Task: estimate the r2SCAN result for Ge3 La1 (#194).
Answer: imaginary dielectric function ε_2 (interband only) at 3 eV 19 and imaginary dielectric function ε_2 (interband only) at 5 eV 9.1

Task: estimate the r2SCAN result for Ba1 Co4 P4 Y1 (#123).
Answer: imaginary dielectric function ε_2 (interband only) at 3 eV 7.4 and imaginary dielectric function ε_2 (interband only) at 5 eV 9.7

Task: estimate the r2SCAN result for BaMgRuIn2 (P4/mmm).
Answer: imaginary dielectric function ε_2 (interband only) at 0.5 eV 1.3, imaginary dielectric function ε_2 (interband only) at 0.75 eV 1.6, imaginary dielectric function ε_2 (interband only) at 1 eV 2.6, imaginary dielectric function ε_2 (interband only) at 1.25 eV 7.1, imaginary dielectric function ε_2 (interband only) at 1.5 eV 11 and imaginary dielectric function ε_2 (interband only) at 2 eV 15

Task: estimate the r2SCAN result for Au4 Mg2 Sc1 Zn1 (#166).
Answer: imaginary dielectric function ε_2 (interband only) at 3 eV 9.3 and imaginary dielectric function ε_2 (interband only) at 5 eV 4.3

Task: estimate the r2SCAN result for Ag4BrF3 (Cmmm).
Answer: imaginary dielectric function ε_2 (interband only) at 3 eV 2.2 and imaginary dielectric function ε_2 (interband only) at 5 eV 3.4

Task: estimate the r2SCAN result for Ca3 Ge8 Ir3 (#12).
Answer: imaginary dielectric function ε_2 (interband only) at 0.5 eV 77, imaginary dielectric function ε_2 (interband only) at 0.75 eV 56, imaginary dielectric function ε_2 (interband only) at 1 eV 45, imaginary dielectric function ε_2 (interband only) at 1.25 eV 37, imaginary dielectric function ε_2 (interband only) at 1.5 eV 28 and imaginary dielectric function ε_2 (interband only) at 2 eV 20

Q: What does r2SCAN give for Ba1 Ga1 In11 (#12)?
A: The imaginary dielectric function ε_2 (interband only) at 3 eV is 7.3 and the imaginary dielectric function ε_2 (interband only) at 5 eV is 1.6.

Q: What does r2SCAN give for Ag1 Cu5 (#47)?
A: The imaginary dielectric function ε_2 (interband only) at 3 eV is 6.2 and the imaginary dielectric function ε_2 (interband only) at 5 eV is 5.9.

Q: What does r2SCAN give for Ga1 Sn3 Sr4 (#25)?
A: The imaginary dielectric function ε_2 (interband only) at 3 eV is 11 and the imaginary dielectric function ε_2 (interband only) at 5 eV is 5.2.

Task: estimate the r2SCAN result for Ca2 Ga4 Pd3 Pt1 (#115).
Answer: imaginary dielectric function ε_2 (interband only) at 3 eV 5.1 and imaginary dielectric function ε_2 (interband only) at 5 eV 5.6

Q: What does r2SCAN give for NbW2Si6 (C222)?
A: The imaginary dielectric function ε_2 (interband only) at 3 eV is 21 and the imaginary dielectric function ε_2 (interband only) at 5 eV is 22.

Q: What does r2SCAN give for Ca1 Pd2 Sr2 (#71)?
A: The imaginary dielectric function ε_2 (interband only) at 3 eV is 6.5 and the imaginary dielectric function ε_2 (interband only) at 5 eV is 2.9.